Calculated properties

TiRuIrIn [F-43m]
functional: DFT-r2SCAN
bulk-to-shear modulus ratio: 2.05
compressional wave velocity: 5.49 km/s
v$_t$: 2.99 km/s
Debye-averaged speed of sound: 3.33 km/s
T$_{Debye}$: 398 K
minimal lattice thermal conductivity (k$_{min}$): 1.0 W/m·K

TiMo$_3$N$_4$ [P2/m], +3% biaxial strain in the (001) plane
functional: DFT-r2SCAN
V/N: 10.4 Å3/atom

Si, Na in an interstitial position (Na$_{\mathrm{i}}$), in the growth that favours it most
functional: r2SCAN with HSE06 band edges
defect formation energy ΔH$_D$,q (q = +1, E$_F$ = E$_V$): 1.04 eV
defect formation energy ΔH$_D$,q (q = 0, E$_F$ = E$_V$): 2.15 eV

La$_3$CoSn [Pm-3m], +0.8% biaxial strain in the (111) plane
functional: DFT-HSE06
lowest q = 0 optical phonon frequency ν$_{opt}$ (minus sign if imaginary): 67.04 1/cm

TlTmS2 [R-3m]
functional: r2SCAN+rVV10
bulk modulus: 55 GPa

UCoP2 [P4/nmm]
functional: DFT-r2SCAN
ε$_2$ at 3 eV excluding the intraband (Drude) term: 15
ε$_2$ at 5 eV excluding the intraband (Drude) term: 9.4

SrAcFe3O7 [P21]
functional: r2SCAN+U
density: 5.42 g/cm3
signed distance to the hull of all other phases (positive above): 31 meV/atom

CaAu$_5$Al [I-4m2]
functional: DFT-HSE06
theoretical energy band gap: 0.00 eV

NiP3O9 [P-1]
functional: r2SCAN+U
formation energy from the elements: -2.04 eV/atom

CsBeF3 [Pnma]
functional: DFT-r2SCAN
largest linear electro-optic coefficient: 0.00 pm/V
largest EO figure of merit n³r: 0.00 pm/V
maximum n³r/ε with ε along the applied field: 0.00 pm/V

C16H6Cl14Si2 [P-1]
functional: r2SCAN+rVV10
hull distance: 230 meV/atom
energy of cohesion: 4.72 eV/atom
density: 1.90 g/cm3

La$_2$Pd$_4$AuSb$_3$ [P-4m2]
functional: DFT-r2SCAN
nearest-neighbour Pd–Sb distance: 2.57 angstrom
nearest-neighbour Pd–Au distance: 2.66 angstrom
nearest-neighbour La–Sb distance: 3.47 angstrom

ScAl$_2$CON [R-3m], conduction-band electrons
functional: HSE06 + spin-orbit coupling
peak relaxation-time-normalized power factor at room temperature: 16 ×10¹⁰ W/(m K² s)
peak relaxation-time-normalized power factor at 600 K: 28 ×10¹⁰ W/(m K² s)
peak relaxation-time-normalized power factor at 900 K: 44 ×10¹⁰ W/(m K² s)

Ca$_2$Ga [Pnma]
functional: DFT-r2SCAN
formation energy from the elements: -0.39 eV/atom

CoPt$_2$Ni$_3$Si$_6$ [P4mm], -0.5% uniaxial strain along [110]
functional: DFT-PBEsol
mean density of states in a window of roughly ±0.4 eV centred on E$_F$: 0.297 states/eV per atom
strain energy: 0.291 meV/atom
uniaxial stress σ (positive in tension): -1.491 GPa

ordered CdSe$_{0.5}$S$_{0.5}$ [P3m1], Se-on-Cd antisite defect (SeCd), site 1b at 1/3 2/3 0.48, in the growth that favours it most
functional: r2SCAN+rVV10 with HSE06 band edges
remark: further charges may be stable
defect formation energy E^f for a mid-gap Fermi level: 1.60 eV